DFT results

- intermetallic CaZnGa2Al (I-4m2): r2SCAN meta-GGA occupation n_3p per Al atom 2.4, occupied Al 3p band center relative to the Fermi level -3.94 eV